YScO3 (Ibca, no. 73), Y self-interstitial (Y_i); r2SCAN with HSE06 band edges; no. of unpaired electrons for defect charge -3: 0.00
stannite Ag2CdSnS4, Sb substitutional on Sn (Sb_Sn); r2SCAN+rVV10 with HSE06 band edges; no. of unpaired electrons for defect charge +1: 0.00; no. of unpaired electrons for defect charge 0: 1
Ba3As2P4O16 (C2/c, no. 15), C substitutional on O (C_O), Wyckoff site 8f, x = 0.16, y = 0.43, z = 0.34; r2SCAN with HSE06 band edges; no. of unpaired electrons for defect charge +2: 0.00; no. of unpaired electrons for defect charge +1: 1; no. of unpaired electrons for defect charge 0: 0.00; no. of unpaired electrons for defect charge -1: 1; no. of unpaired electrons for defect charge -2: 0.00
SnB2O3F2 (P31m, no. 157), N substitutional on O (N_O); r2SCAN+rVV10 with HSE06 band edges (remark: further charges may be stable); no. of unpaired electrons for defect charge 0: 1; no. of unpaired electrons for defect charge -1: 0.00